MgMo3F20 [C2/m] | r2SCAN+U+rVV10 | unit-cell volume: 654.2 Å³ | number of atoms in the cell: 48
CaY2GeO6 [R-3] | PBEsol+U | unit-cell volume (hexagonal axes, 30 atoms): 377.1 Å³
tungsten carbide (WC) [P6<sub>3</sub>mc, #186] | PET-MAD-S 1.6 (machine-learned potential) | unit-cell volume (4 atoms): 50.16 Å³ | volume per atom: 12.54 Å³
Co<sub>4</sub>GeSi [P4/mmm, #123] | MS0 (remark: doubtful) | unit-cell volume: 75.01 Å³ | number of formula units Z: 1 | volume per atom: 12.50 Å³
Ba<sub>2</sub>SrY [Pmmm, #47] | PBEsol | unit-cell volume: 183.1 Å³ | number of formula units Z: 1
Na<sub>5</sub>(N<sub>3</sub>)Cl<sub>4</sub> [R-3m, #166] | r2SCAN | unit-cell volume (hexagonal axes, Z = 3): 711.7 Å³
α-BiB3O6 [C2] | r2SCAN+D3 | unit-cell volume: 219.6 Å³ | number of formula units Z: 2
LiScI4 [P2/m] | HSE06+D3 | unit-cell volume: 213.0 Å³ | number of formula units Z: 1
In4AsSb3 [P-4m2] | PBE+D3(BJ) | unit-cell volume (8 atoms): 269.9 Å³
Pb2MoO5 [I4mm] | PBEsol | unit-cell volume: 293.2 Å³ | number of atoms in the cell: 16
Rb2CuBr4 [P4/mmm] | r2SCAN+rVV10 | unit-cell volume: 252.1 Å³ | number of atoms in the cell: 7
LiGe<sub>3</sub>SbTe<sub>5</sub> [R3m, #160] | r2SCAN+rVV10 | unit-cell volume (hexagonal axes): 823.2 Å³ | number of formula units Z: 3 | volume per atom: 27.44 Å³
MgHgSe<sub>2</sub> [R-3m, #166] | PBEsol | unit-cell volume (hexagonal axes): 262.7 Å³ | number of atoms in the cell: 12
Ga2B3NP4 [R3m] | MACE-MPA-0 (machine-learned potential) (remark: doubtful: it relaxed to a cell whose proportions differ from the given one's by over 8%) | unit-cell volume (hexagonal axes, Z = 3): 392.2 Å³ | volume per atom: 13.07 Å³
YScGaN<sub>3</sub> [Imm2, #44] | PET-OMAD-S (machine-learned potential) | unit-cell volume: 141.0 Å³ | number of formula units Z: 2 | volume per atom: 11.75 Å³
calcite-type VBO3 [R-3c] | r2SCAN | unit-cell volume (hexagonal axes, Z = 6): 268.5 Å³
NbWTiO9 [P3m1] | PBEsol (remark: doubtful: the cell isn't fully relaxed) | unit-cell volume (Z = 1): 172.0 Å³
Lu<sub>2</sub>SnTe [I-42d, #122] | OFR2 | unit-cell volume (Z = 4): 609.3 Å³
MgSc<sub>3</sub>GeN<sub>5</sub> [Pm, #6] | r2SCAN | unit-cell volume: 237.6 Å³ | number of atoms in the cell: 20 | volume per atom: 11.88 Å³
CuHg<sub>2</sub>Te<sub>3</sub> [Imm2, #44] | r2SCAN | unit-cell volume: 375.6 Å³ | number of formula units Z: 2
InV3O9 [C2/c] | r2SCAN | unit-cell volume (Z = 4): 870.0 Å³ | volume per atom: 16.73 Å³
chalcopyrite copper gallium diselenide | PBEsol | unit-cell volume (Z = 4): 344.5 Å³ | volume per atom: 21.53 Å³
Hf4MoWSi4 [P4/m] | PBEsol | unit-cell volume: 162.9 Å³ | number of formula units Z: 1
YNiAl [P-62m] | vdW-DF3-opt2 | unit-cell volume: 161.0 Å³ | number of formula units Z: 3 | volume per atom: 17.89 Å³
AgRh<sub>3</sub>Ni<sub>3</sub>Pt<sub>2</sub> [Cm, #8] | PET-OMat-S (machine-learned potential) | unit-cell volume (Z = 2): 249.3 Å³
ZrTaNb9 [Cm] | PBEsol | unit-cell volume: 391.9 Å³ | number of formula units Z: 2
HfZrSe<sub>3</sub>Te [P3m1, #156] | HSE06+D3(BJ) | unit-cell volume: 148.6 Å³ | number of formula units Z: 1
CdCuSSe [Pmm2] | PBE | unit-cell volume (Z = 1): 93.17 Å³
Ge<sub>2</sub>C [I-4m2, #119] | r2SCAN | unit-cell volume: 180.7 Å³ | number of atoms in the cell: 12
LaPd<sub>3</sub>B [Pm-3m, #221] | MACE-MPA-0 (machine-learned potential) | unit-cell volume (5 atoms): 85.50 Å³
CuZn2O3 [I-4m2] | PBEsol | unit-cell volume (Z = 2): 139.7 Å³
Tl<sub>2</sub>CuNiCl<sub>6</sub> [P4/mmm, #123] | r2SCAN | unit-cell volume (Z = 1): 223.7 Å³